DFT results

Calculations on NpB2C in R-3m with HISS (remark: other calculations of this phase find no net moment) yield a total spin moment per formula unit of 3.34 μB.